First-principles data

the In-Sn-Bi compound InSn2Bi in P4/mmm was studied in r²SCAN+rVV10, where its elastic constant (C11) equals 53.3 GPa, its elastic constant (C12) equals 50.3 GPa, its elastic constant (C13) equals 49.3 GPa, its elastic constant (C33) equals 58.3 GPa, its elastic constant (C44) equals 14.5 GPa and its elastic constant (C66) equals 11.0 GPa.

Within r²SCAN, the Y-Mg-Ag compound Y2Mg3Ag2 in C2/m is found to have an elastic constant (C11) of 83.0 GPa, an elastic constant (C12) of 47.1 GPa, an elastic constant (C13) of 41.2 GPa, an elastic constant (C22) of 88.9 GPa, an elastic constant (C23) of 45.0 GPa and an elastic constant (C33) of 80.0 GPa.

Within r²SCAN+rVV10, the copper gallium aluminum telluride Cu2GaAlTe4 in I-4 is found to have a bulk modulus of 58 GPa.

the nickel vanadium selenide NiVSe3 in Ama2 was studied in r²SCAN+rVV10, where its mean Bader basin volume (Ni) equals 12.5 Å³, its mean Bader basin volume (V) equals 9.7 Å³ and its mean Bader basin volume (Se) equals 26.5 Å³.